Simulation summary

| Formula | Space group | Method | Cell volume V (Z = 1) [Å³] |
|---|---|---|---|
| Ta3HfC4 | Pm-3m | PBE | 91.89 |